First-principles data

Q: What does r²SCAN+U give for yttrium bismuth chromium oxide (YBiCr2O8) (F222)?
A: The width of the fully spin-polarized energy window below the VBM is 1.89 eV and the CBM offset between the two spin channels is 0.81 eV.